Simulation summary

| Formula | Space group | Method | r2SCAN Sommerfeld coefficient [mJ/(mol K²)] |
|---|---|---|---|
| Pd2AgAl | P4/mmm | r2SCAN with the coupling to phonons | 3.15 |